Calculated properties

When the (11-20) facet of InAuCuBi [P3m1] (film thickness 4.3 Å) is calculated with rev-vdW-DF2 (remark: doubtful: it includes the strain energy of another functional's geometry), the surface formation energy is 0.7 J/m2.